DFT results

r2SCAN predicts that antiperovskite Lu₃AlC has a solar energy absorption of an opaque layer of 54 %, a luminous transmittance of a 10 nm thick film of 28 % and a mean imaginary dielectric constant ε₂ due to interband transitions at wavelengths of 800 to 2500 nm of 18.